According to MACE-MPA-0 (machine-learned potential), HfPtAg<sub>2</sub> in I4/mmm, tetragonal has a formation energy from the elements of -0.40 eV atom⁻¹. At the LDA level, Rh<sub>2</sub>CoSn in I4/mmm, tetragonal shows a formation energy from the elements of -0.19 eV atom⁻¹. According to r²SCAN+rVV10, Rb2PtAs in Cmcm has a formation energy from the elements of -0.51 eV atom⁻¹. According to r²SCAN, MgCoGe<sub>2</sub> in Cmcm, orthorhombic has a formation energy from the elements of -0.12 eV atom⁻¹. According to r²SCAN, Mg<sub>2</sub>WRh<sub>5</sub>B<sub>2</sub> in P4/mbm, tetragonal has a formation energy from the elements of -0.47 eV atom⁻¹. At the LDA level, In<sub>3</sub>Ga<sub>3</sub>P<sub>2</sub>As<sub>4</sub> in P3m1, trigonal (remark: doubtful: it includes the strain energy of another functional's geometry) shows a formation energy from the elements of -0.25 eV atom⁻¹. At the r²SCAN level, Rb<sub>2</sub>NaCaF<sub>6</sub> in Fm-3m, cubic shows a formation energy from the elements of -2.98 eV atom⁻¹. At the r²SCAN level, La<sub>2</sub>WC<sub>3</sub> in Cmce, orthorhombic shows a formation energy from the elements of -0.29 eV atom⁻¹. According to r²SCAN+U+rVV10, CoWO3(SeO4) in Pmn21 has a formation energy from the elements of -1.45 eV atom⁻¹. According to MACE-MPA-0 (machine-learned potential), Y<sub>4</sub>VP<sub>2</sub>Se in P2/m, monoclinic has a formation energy from the elements of -0.97 eV atom⁻¹. According to r²SCAN, Na2UF8 in I4/mmm has a formation energy from the elements of -3.35 eV atom⁻¹. At the r²SCAN level, Pd5Zn2Sb in Fmm2 shows a formation energy from the elements of -0.41 eV atom⁻¹. According to r²SCAN+U, a random alloy of YCr0.25Mn0.75O3 in Pnma has a formation energy from the elements of -3.08 eV atom⁻¹. According to r²SCAN, Ca<sub>2</sub>Pt<sub>4</sub>Ge<sub>3</sub>Bi in P-4m2, tetragonal has a formation energy from the elements of -0.71 eV atom⁻¹. At the PBEsol level, CdMg2O3 in P-3m1 shows a formation energy from the elements of -2.16 eV atom⁻¹. According to r²SCAN+U, CaMnTi<sub>8</sub>(PO<sub>4</sub>)<sub>12</sub> in R-3, rhombohedral has a formation energy from the elements of -2.85 eV atom⁻¹. At the r²SCAN level, Li2CeNpSe4 in P2/m shows a formation energy from the elements of -1.84 eV atom⁻¹. At the MACE-MPA-0 (machine-learned potential) level, Ba<sub>4</sub>AsI<sub>5</sub> in Immm, orthorhombic shows a formation energy from the elements of -1.76 eV atom⁻¹. According to r²SCAN, ScFe<sub>2</sub>BC in Cmcm, orthorhombic has a formation energy from the elements of -0.35 eV atom⁻¹. According to r²SCAN+rVV10, SrBi<sub>4</sub>Te<sub>4</sub> in P-3m1, trigonal has a formation energy from the elements of -0.57 eV atom⁻¹. At the PBEsol level, L21 HfNi<sub>2</sub>Ga shows a formation energy from the elements of -0.60 eV atom⁻¹. According to r²SCAN, Sc<sub>3</sub>Ti<sub>2</sub>GaCo<sub>6</sub> in Immm, orthorhombic (remark: doubtful) has a formation energy from the elements of -0.36 eV atom⁻¹. At the vdW-DF-cx level, Zr<sub>3</sub>N<sub>4</sub> in R-3m, rhombohedral (remark: doubtful: it includes the strain energy of another functional's geometry) shows a formation energy from the elements of -1.73 eV atom⁻¹. According to HSE06, Y<sub>5</sub>ScIn<sub>2</sub>O<sub>2</sub> in Amm2, orthorhombic has a formation energy from the elements of -1.47 eV atom⁻¹. According to GAM, MgCd<sub>2</sub>Zn<sub>2</sub>O<sub>5</sub> in P1, triclinic (remark: doubtful: it includes the strain energy of another functional's geometry) has a formation energy from the elements of -1.29 eV atom⁻¹. At the PET-OMAD-S (machine-learned potential) level, AgCu<sub>3</sub>S<sub>2</sub> in R-3m, rhombohedral shows a formation energy from the elements of 0.02 eV atom⁻¹. According to r²SCAN, SrMgGa<sub>4</sub> in P6/mmm, hexagonal has a formation energy from the elements of -0.36 eV atom⁻¹. According to r²SCAN, ScZrZnGa<sub>3</sub>Al<sub>10</sub> in P4mm, tetragonal has a formation energy from the elements of -0.23 eV atom⁻¹. According to OFR2, TaNb<sub>3</sub>BiN<sub>3</sub> in Cm, monoclinic (remark: doubtful: it includes the strain energy of another functional's geometry) has a formation energy from the elements of -0.66 eV atom⁻¹. At the r²SCAN level, LiPt<sub>2</sub>Al in I4/mmm, tetragonal shows a formation energy from the elements of -1.01 eV atom⁻¹. At the PBEsol level, Ce<sub>2</sub>N<sub>2</sub>Se in P-3m1, trigonal shows a formation energy from the elements of -1.70 eV atom⁻¹. At the PET-OMAD-S (machine-learned potential) level, Li4CaN2 in I41/amd shows a formation energy from the elements of -0.56 eV atom⁻¹.